Simulation summary

1. monoclinic Bi₂Sb₂S₂TeSe₃ (Cm, #8): PET-OMat-S+D3(BJ) (machine-learned potential) energy of formation -0.3 eV/atom
2. monoclinic Na₃LiTh₂Te₆ (C2/m, #12): r²SCAN+rVV10 energy of formation -1.3 eV/atom
3. monoclinic RbFePuS₃ (P2₁/m, #11): r²SCAN+rVV10 energy of formation -1.5 eV/atom
4. monoclinic Te₂O₅ (P2₁, #4): r²SCAN+rVV10 energy of formation -1.1 eV/atom
5. CaY3Si8 (P-4m2): r2SCAN meta-GGA energy of formation -0.5 eV/atom
6. Pt4Mg3In5 (P-43m): HSE06 hybrid DFT energy of formation -0.7 eV/atom
7. rhombohedral Pb₃SeO₆ (R3̄, #148): WC energy of formation -1.0 eV/atom
8. hexagonal Na₂O₂ (P6̄2m, #189): HSE06 hybrid DFT energy of formation -1.1 eV/atom; vs experiment: formation enthalpy -510.9 kJ/mol (298 K)